DFT results

Compound & Theory & ω$_{ln}$ [meV] & London magnetic penetration depth of the defect-free crystal [nm] & ξ$_0$ (clean limit) [nm] & Superconducting gap anisotropy on the Fermi surface [%] & Product λ⟨ω²⟩ of EPC constant and mean square phonon frequency [meV²] \\
\hline
primitive tetragonal YRh$_4$B$_4$ & PBEsol & 18.1 & 75 & 17 & 39 & 821 \\